Computed values

| Compound | Symmetry | Theory | Result |
|---|---|---|---|
| Ca4Cl5Sb | #71 | PET-OMat-S (machine-learned potential) | conventional cell volume (Z = 2) 576.6 Å³; volume per atom 28.83 Å³ |
| InPd2 | #227 | TPSS | unit-cell volume 423.1 Å³; number of formula units Z 8; volume per atom 17.63 Å³ |
| Ca3CrN3 | #148 | r²SCAN | volume of the conventional unit cell (hexagonal axes, 42 atoms) 648.5 Å³ |
| K2PtS2 | Immm | r²SCAN | conventional cell volume (10 atoms) 241.6 Å³; volume per atom 24.16 Å³ |
| IrAgZn2 | P4/mmm | r²SCAN | unit cell volume 57.08 Å³; number of formula units Z 1; volume per atom 14.27 Å³ |
| CdClO15Tl4V5 | #75 | r²SCAN | cell volume 457.3 Å³; number of formula units Z 1; volume per atom 17.59 Å³ |
| Y4MnOSe6 | P63mc | r²SCAN | unit-cell volume (Z = 2) 523.4 Å³ |
| BiGaGe2Te5 | #156 | rev-vdW-DF2 | volume of the conventional unit cell 260.7 Å³; number of formula units Z 1 |